DFT results

C$_{16}$H$_{12}$Cl$_{2}$O$_{4}$ (#2)
functional: r²SCAN+rVV10
electrons per atom (filled shells, Cl 3p): 5.1
band centre from the valence band top (filled shells, Cl 3p): -2.70 eV

ScCu2Zn2Ga2 (C2/m)
functional: DFT (r2SCAN)
field gradient Vzz (Sc): -1.94 ×10²¹ V/m²
field gradient's asymmetry (Sc): 0.85
quadrupole coupling size (Sc): 10.3 MHz
highest NQR line (Sc): 2.04 MHz
field gradient Vzz (Cu): -1.28 ×10²¹ V/m²
field gradient's asymmetry (Cu): 0.68

As3 Cu2 Gd2 O1 (#129)
functional: DFT (r2SCAN)
volume: 17.8 Å³/atom

Yb1 Zn11 (#141)
functional: DFT (r2SCAN)
shear modulus: 54.3 GPa
Young's modulus: 135 GPa
Poisson ratio: 0.25
density: 8.08 g/cm³
hydrostatic bulk modulus: 89.5 GPa
universal anisotropy index: 0.09

MgMn2(PO4)2 (P1)
functional: r²SCAN+U
energy above hull: 36 meV/atom
density: 3.27 g/cm³

B2 Ir2 Mg1 (#139)
functional: DFT (r2SCAN)
electrons per atom (filled shells, Ir 5d): 8.0
band centre from the Fermi level (filled shells, Ir 5d): -3.48 eV
electrons per atom (filled shells, B 2p): 2.6
band centre from the Fermi level (filled shells, B 2p): -4.48 eV

O5 Se2 Tl2 (#1)
functional: DFT (r2SCAN)
electron density of states mass: 1.5 m_e
effective density of conduction states at 300 K: 4.6e+19 per cm³
distance to the next conduction band: 0.35 eV
hole mass: 3.3 m_e
hole density of states mass: 5.3 m_e
effective density of valence states at 300 K: 3.1e+20 per cm³

Ca2 Co1 Nb1 O6 (#14)
functional: hybrid DFT (HSE06)
calculated band gap: 3.57 eV

Mo1 Pt5 (#65)
functional: DFT (r2SCAN)
shear modulus: 93.2 GPa
Young's modulus: 251 GPa
Poisson ratio: 0.35
density: 19.4 g/cm³
hydrostatic bulk modulus: 271 GPa
universal anisotropy index: 0.29

C5 Ti6 (#12)
functional: DFT (r2SCAN)
bulk modulus: 215 GPa

Bi2 Ca2 Eu1 (#164)
functional: hybrid DFT (HSE06)
calculated least direct gap: 1.30 eV

Na2YBiSe4 (P2/m), on the lattice of Na2AcBiSe4
functional: DFT (r2SCAN)
remark: without LO-TO splitting
top optical phonon: 184 cm-1

Co1 F6 Pt1 (#148)
functional: r²SCAN+U and HSE06
electronic permittivity: 2.96
ionic permittivity: 1.81
refractive index: 1.72
birefringence: 0.043
reflectance below the gap: 0.070
electronic polarisability: 9.31 Å³ per formula unit

Sb$_{0.42}$Se$_{0.4}$Ge$_{0.18}$ glass
functional: r²SCAN with HSE06's shift
remark: a learned potential made the glass; this method failed a lab check: Tauc gap, between like materials
calculated Tauc gap: 0.548 eV

Ca1 Cl2 F2 Sr1 (#129)
functional: r²SCAN shifted to the HSE06 gap
refractive index at 589 nm (across c): 1.71
refractive index at 589 nm (along c): 1.69

Al16 Mg6 Ni7 (#225)
functional: DFT (r2SCAN)
interband ε2 (0.5 eV): 66
interband ε2 (0.75 eV): 38
interband ε2 (1 eV): 45
interband ε2 (1.25 eV): 46
interband ε2 (1.5 eV): 47
interband ε2 (2 eV): 28